Computed values

Crystal  Space group  Case  Method  Electronic dielectric constant with a scissor shift to the HSE06 band gap  Static permittivity ε_s (HSE06-corrected band gap)
Be1 P2  Pna21  carriers: electrons  PBEsol, with the gap widened to HSE06's  8.1  8.4
Ag1 Al1 Cl6 Cs2  Fm-3m  carriers: both  PBEsol, with the gap widened to HSE06's  3.1  11.5